Computed values

- In3Ga2B2P7 (space group R3m): r2SCAN+SOC cell volume (hexagonal axes, Z = 3) 842.5 Å³
- MgGeSe3 (space group Pm): r2SCAN unit cell volume (Z = 1) 128.4 Å³, volume per atom 25.68 Å³
- In4Ta2O11 (space group P-1): r2SCAN volume of the unit cell 427.1 Å³, number of formula units Z 2
- Ca2MgSe3 (space group Cc): PBEsol conventional cell volume (24 atoms) 752.9 Å³
- LiNO3 (space group R32): LDA cell volume V (hexagonal axes) 140.9 Å³, number of atoms in the cell 15
- Lu2IrSiTe (space group P63/mmc): r2SCAN cell volume 227.8 Å³, number of atoms in the cell 10
- Ba3HfZr2P6 (space group C2/m): HSE06 volume of the unit cell (24 atoms) 591.2 Å³
- Zn3HgS2Se2 (space group C2): PBEsol unit cell volume 355.0 Å³, number of formula units Z 2
- MgGeN2 (space group R3m): PW91 volume of the conventional unit cell (hexagonal axes, Z = 3) 151.3 Å³, volume per atom 12.61 Å³
- AlGaS2I2 (space group Pc): rVV10 cell volume V 355.6 Å³, number of formula units Z 2
- InGaAl2Se6 (space group Pm): PET-OMat-S (machine-learned potential) unit cell volume 278.9 Å³, number of atoms in the cell 10
- bcc Fe (space group Im-3m): r2SCAN unit cell volume (2 atoms) 23.54 Å³, volume per atom 11.77 Å³
- B2 TiCo (space group Pm-3m): vdW-DF3-opt2 conventional cell volume (Z = 1) 25.80 Å³, volume per atom 12.90 Å³
- ThGeSe (space group I4/mmm): r2SCAN cell volume V 291.0 Å³, number of formula units Z 4
- AcBiSe (space group P4/nmm): r2SCAN+rVV10 cell volume V 190.1 Å³, number of formula units Z 2
- NaLuS2 (space group R-3m): vdW-DF-C09 unit cell volume (hexagonal axes) 254.4 Å³, number of formula units Z 3
- PbB2HfO6 (space group R-3): LAK unit cell volume (hexagonal axes) 372.6 Å³, number of formula units Z 3
- Ru2SiP (space group Pmc2_1): SevenNet-l3i5 (machine-learned potential) unit cell volume 109.9 Å³, number of formula units Z 2, volume per atom 13.74 Å³
- CsNaLaRuO6 (space group F-43m): N12 cell volume V (Z = 4) 612.2 Å³
- LiYbBi (space group Pnma): r2SCAN+rVV10 unit cell volume 296.6 Å³, number of formula units Z 4, volume per atom 24.72 Å³
- Y15Ag16RhSe32 (space group P1): HSE06 cell volume (Z = 1) 1581 Å³
- CsNdHgTe3 (space group Cmcm): r2SCAN+rVV10 volume of the conventional unit cell 910.3 Å³, number of atoms in the cell 24
- Pt2ZnIn (space group I4/mmm): r2SCAN+rVV10 unit cell volume (8 atoms) 125.4 Å³, volume per atom 15.68 Å³
- Ag2P2Te3S3 (space group Cm): PBE unit cell volume 573.1 Å³, number of formula units Z 2